- amorphous LaAlO3, Sb on Al's site, mean over sites: hybrid DFT (HSE06) (remark: this method failed its lab check; a learned potential made the glass) (+2/+1) level relative to the valence band maximum 2.83 eV, (+2/+1) level's depth below the conduction band minimum 2.44 eV, (+1/0) level relative to the valence band maximum 1.96 eV, (+1/0) level's depth below the conduction band minimum 3.30 eV, (0/-1) level relative to the valence band maximum 4.27 eV, (0/-1) level's depth below the conduction band minimum 1.00 eV
- tetragonal YbPd$_{2}$Ge$_{2}$ (I4/mmm): DFT (r2SCAN) ε″ (interband, 0.5 eV) 81, ε″ (interband, 0.75 eV) 50, ε″ (interband, 1 eV) 39, ε″ (interband, 1.25 eV) 19, ε″ (interband, 1.5 eV) 15, ε″ (interband, 2 eV) 9.8
- Mn2VSbO6 (P21/c): r2SCAN+U rms vibrational amplitude of Mn in the a direction at 298 K 0.081 Å, root mean square displacement (RMSD) of Mn along the crystallographic b axis at 298 K 0.078 Å, √⟨u_c²⟩ of Mn at 298 K 0.086 Å, rms vibrational amplitude of V in the a direction at 298 K 0.059 Å, root mean square displacement (RMSD) of V along the crystallographic b axis at 298 K 0.057 Å, √⟨u_c²⟩ of V at 298 K 0.060 Å
- rhombohedral ZnTlAsSe (R3m): hybrid DFT (HSE06) lowest ω$_{opt}$(Γ) (< 0 if imaginary) 41.35 cm^-1